Computed values

With r²SCAN, we obtain for a (101̄6)-oriented Hf₃YKCN₄ surface [P6₃mc] (remark: may be polar) a surface energy σ of 2.09 J/m^2. Calculations on the (100) surface of Co2Pt2Ni3 [C2/m] (12.0 Å film) with GGA-PBEsol yield a surface energy σ of 2.73 J/m^2. Calculations on a (1 2 1)-oriented NiCo₄ surface [I4/m] (NiCo4-terminated, with NiCo4 beneath) with r²SCAN yield a surface energy σ of 2.27 J/m^2. With r²SCAN, we obtain for a (1 1 4)-oriented D023 Pd₃Mn surface [I4/mmm] a surface energy σ of 1.51 J/m^2. With r²SCAN, we obtain for a (0 0 1)-oriented stannite CdAg₂GeSe₄ surface [I4̄2m] (remark: may be polar) a surface energy σ of 0.89 J/m^2. Calculations on a (1 0 0)-oriented Al₂InNP₂ surface [Imm2] (d_slab = 9.4 Å) with SG4 (remark: doubtful: it includes the strain energy of another functional's geometry) yield a surface energy σ of 0.96 J/m^2. Calculations on the (010) surface of Ca2Y2Al4O11 [Cm] with r²SCAN yield a surface energy σ of 1.40 J/m^2. With r²SCAN, we obtain for a (0001)-oriented SnZnF₆ surface [R3̄] (terminated by half a plane of Zn, with 3 F beneath) a surface energy σ of 0.70 J/m^2.